We ran r2SCAN on Mo2C (space group Pbcn) (metal: Li) and found that its cathodic limit vs. Li is 0.00 V and its first-step Li uptake capacity is 0 mAh/g. When TlAlI₄ (space group No. 14) is calculated with r2SCAN+rVV10 shifted to the HSE06 gap, the direct optical absorption onset E_onset at 1 μm⁻¹ is 4.43 eV, the calculated onset–gap separation (E_onset − E_gap) is 0.16 eV, the direct optical absorption onset E_onset at 10 μm⁻¹ is 4.60 eV, the 589 nm absorption coefficient due to k-conserving transitions is 0.00 per μm and the theoretical maximum power conversion efficiency of a 0.5 μm thick solar cell from direct absorption is 0.0 %. When letovicite (N₃H₁₃S₂O₈) is calculated with r2SCAN+rVV10, the number of electrons in occupied 2p states per O atom is 4.9 and the band center ε_2p − E_VBM of occupied O states is -2.46 eV. We ran HSE06 on AgZnCr₄S₈ (space group No. 216) and found that its calculated E_gap is 0.00 eV. We ran r2SCAN on La2Ni3AuGe4 (space group P-4m2) and found that its Vzz(La) is 2.73 ×10²¹ V/m², its electric field gradient asymmetry η at the lanthanum nucleus is 0.27, its abs(CQ) for La is 13.6 MHz and its highest zero-field quadrupole resonance frequency of the La nuclei is 2.89 MHz. We ran r2SCAN+U+rVV10 on FeSb₂F₈ (space group No. 2) and found that its splitting between the top valence band and the next same-spin band is 1.47 eV. When Cs2PtC2 (space group P-3m1) is calculated with r2SCAN shifted to the HSE06 gap+SOC, the direct optical absorption onset E_onset at 10 μm⁻¹ is 1.85 eV and the theoretical maximum power conversion efficiency of a 0.5 μm thick solar cell from direct absorption is 26.9 %. We ran r2SCAN on tetragonal Mn₂Sb (space group No. 129) (remark: the magnetic order is undecided) and found that its magnetic moment is 0.29 Bohr magnetons per atom. Measurements on it find a saturation moment per atom of 0.624 μB.